Calculated properties

Compound  Space group  Case  Theory  Remark  Specific surface energy [J m-2]
BaCa2P2(10-11)  P-3m1  -  r2SCAN+rVV10  -  0.61
Sr24CrHf5O36(1 2 0)  P-3  -  r2SCAN  -  0.86
CaLaAg2O4(2 1 1)  P4/mmm  -  PBEsol  perhaps lowered by a distortion  0.47
Th2NBiO(1 0 0)  I-4m2  6.1 Å slab  MACE-MPA-0 (machine-learned potential)  -  1.04